Within DFT-PBE, tetragonal Al₄Cu in P4/mcc is found to have a total magnetic moment per formula unit of 0.00 μB.
Within revTPSS, monoclinic Ti₃NbO₈ in C2/m (remark: other calculations of this phase find no net moment) is found to have a total magnetic moment per formula unit of 0.77 μB.
Within DFT-PBEsol, tetragonal Hg₂AgZr₅ in P4₂/mcm is found to have a total magnetic moment per formula unit of 0.00 μB.
Within DFT-PBE, Mn2CoCuSb2 in R3m is found to have a total magnetic moment per formula unit of 8.00 μB.
tetragonal Co₂YSi₂ in I4/mmm was studied in DFT-PBEsol, where its total magnetic moment per formula unit equals 0.00 μB.
stannite-type InMn₂CuSe₄ was studied in r²SCANh, where its total magnetic moment per formula unit equals 0.00 μB.
Within r²SCAN+rVV10, orthorhombic Si₂SBr₂ in Cmcm is found to have a total magnetic moment per formula unit of 0.00 μB.
monoclinic VPt₂O₆ in P2/m was studied in r²SCAN+U, where its total magnetic moment per formula unit equals 0.00 μB.
Within DFT-r2SCAN, KSbF6 in P42/mcm is found to have a total magnetic moment per formula unit of 0.00 μB.
trigonal AuSrGeH in P3m1 was studied in DFT-r2SCAN, where its total magnetic moment per formula unit equals 0.00 μB.
Within DFT-PBEsol, MnCr2S4 in C2/m (remark: other calculations of this phase find no net moment) is found to have a total magnetic moment per formula unit of 1.07 μB.
Within DFT-PBEsol, LaCuMnGe2 in I-4m2 is found to have a total magnetic moment per formula unit of 3.39 μB.
Within DFT-PBE, cubic AgMo₂Te₄ in Fd3̄m (remark: another spin order may be lower) is found to have a total magnetic moment per formula unit of 4.60 μB.
triclinic Sn₆ZnCo₉FeMnZr₆ in P1 was studied in DFT-r2SCAN (remark: the magnetic order is undecided), where its total magnetic moment per formula unit equals 0.35 μB.
tetragonal WZn₂BaN₄ in I4̄2m was studied in DFT (LDA), where its total magnetic moment per formula unit equals 0.00 μB.
rhombohedral Re₂TlNaO₈ in R3̄ was studied in r²SCAN+rVV10, where its total magnetic moment per formula unit equals 0.00 μB.
SbBO4 in I-4 was studied in DFT-HSE06, where its total magnetic moment per formula unit equals 0.00 μB.
Within r²SCAN+rVV10, Cs2Po in Fm-3m is found to have a total magnetic moment per formula unit of 0.00 μB.
orthorhombic AlAu₃Cu₄ in Immm was studied in DFT-r2SCAN, where its total magnetic moment per formula unit equals 0.00 μB.
orthorhombic NiCrAs in Pnma was studied in DFT-PBE, where its total magnetic moment per formula unit equals 2.99 μB.
τ1-Al₃Fe₃Si₂ was studied in DFT-r2SCAN, where its total magnetic moment per formula unit equals 0.00 μB.
rhombohedral In₇ZnLiTe₈ in R3m was studied in r²SCAN+rVV10, where its total magnetic moment per formula unit equals 0.00 μB.
Co2SbPO6 in Cmcm was studied in DFT-r2SCAN (remark: not the ground state), where its total magnetic moment per formula unit equals 6.0 μB.
orthorhombic ZrAgKS₃ in Cmcm was studied in r²SCAN+rVV10, where its total magnetic moment per formula unit equals 0.00 μB.
Within DFT-r2SCAN, hexagonal Bi₂ZnZr₆ in P6̄2m is found to have a total magnetic moment per formula unit of 0.00 μB.
Within HLE17, orthorhombic MnGeO₃ in Pmma (remark: not the ground state) is found to have a total magnetic moment per formula unit of 5.00 μB.
rhombohedral GaCu₄Zr₂ in R3̄m was studied in DFT-r2SCAN, where its total magnetic moment per formula unit equals 0.00 μB.
monoclinic Nb₃BiNa₁₁KO₁₆ in Cm was studied in DFT-r2SCAN, where its total magnetic moment per formula unit equals 0.00 μB.
Within DFT-r2SCAN, trigonal ReNb₂ in P3̄m1 is found to have a total magnetic moment per formula unit of 0.00 μB.
Within DFT-r2SCAN, tetragonal V₂SbO₆ in P4₂nm (remark: other calculations of this phase find no net moment) is found to have a total magnetic moment per formula unit of 3.01 μB.
Within DFT-HSE06, orthorhombic Ti₃Ba₄O₁₀ in Fmm2 is found to have a total magnetic moment per formula unit of 0.00 μB.
Within DFT (LDA), trigonal Ni₂Pd in P3̄m1 is found to have a total magnetic moment per formula unit of 1.56 μB.